First-principles data

At the r2SCAN level, YMgPd₂Ga₂ in P3̄m1 shows a distance to the convex hull of 39 meV/atom, an E_coh per atom of 4.06 eV atom⁻¹, a DOS at the Fermi level of 0.45 per eV per atom, a bare Sommerfeld coefficient of 6.42 mJ/(mol K²) and a crystallographic density D_x of 7.04 g/cm^3.
According to r2SCAN, Yb5CuSn3 in P63/mcm has a distance to the convex hull of 43 meV/atom, an E_coh per atom of 3.28 eV atom⁻¹, a DOS at the Fermi level of 2.16 per eV per atom, a bare Sommerfeld coefficient of 45.90 mJ/(mol K²), a crystallographic density D_x of 8.88 g/cm^3 and a formation enthalpy with spin-orbit coupling of -0.660 eV atom⁻¹.
According to PBEsol+DMFT, Mo10B4AsP in I422 has a linear specific heat coefficient γ of 29.12 mJ/(mol K²).
According to r2SCAN, Pd₃CuGe₂ in Ibam has a distance to the convex hull of 83 meV/atom, an E_coh per atom of 4.31 eV atom⁻¹, a DOS at the Fermi level of 0.49 per eV per atom, a bare Sommerfeld coefficient of 7.02 mJ/(mol K²) and a crystallographic density D_x of 9.79 g/cm^3.
At the r2SCAN level, La₆Mg₂₃S in Fm3̄m shows a distance to the convex hull of 0.0 meV/atom, an E_coh per atom of 2.48 eV atom⁻¹, a DOS at the Fermi level of 0.72 per eV per atom, a bare Sommerfeld coefficient of 51.0 mJ/(mol K²) and a crystallographic density D_x of 3.04 g/cm^3.
At the r2SCAN level, HfNb₃Ru₄ in Pmmm shows a distance to the convex hull of 80 meV/atom, an E_coh per atom of 6.72 eV atom⁻¹, a DOS at the Fermi level of 0.98 per eV per atom, a bare Sommerfeld coefficient of 18.48 mJ/(mol K²), a crystallographic density D_x of 11.13 g/cm^3 and a formation enthalpy with spin-orbit coupling of -0.371 eV atom⁻¹.
According to r2SCAN+rVV10, Ni₃Bi₂Te₂ in C2/m has a distance to the convex hull of 19 meV/atom, an E_coh per atom of 3.68 eV atom⁻¹, a DOS at the Fermi level of 0.56 per eV per atom, a bare Sommerfeld coefficient of 9.31 mJ/(mol K²), a crystallographic density D_x of 9.15 g/cm^3 and a formation enthalpy with spin-orbit coupling of -0.098 eV atom⁻¹.
At the PBEsol+DMFT level, YTi5Al4 in P4/mmm (on the lattice of YSc5Al4) shows a linear specific heat coefficient γ of 83.89 mJ/(mol K²).